Simulation summary

Ac$_{2}$KI$_{7}$ (space group Cmmm, #65) / r2SCAN+rVV10 / energy above the convex hull 143 meV atom⁻¹ / cohesive energy 3.55 eV atom⁻¹ / mass density 4.29 g/cc / ΔH$_{f}$ (incl. SOC) -1.653 eV atom⁻¹
PuUTl$_{2}$Br$_{8}$ (space group P2/m, #10) / r2SCAN+U / energy above the convex hull 72 meV atom⁻¹ / mass density 5.31 g/cc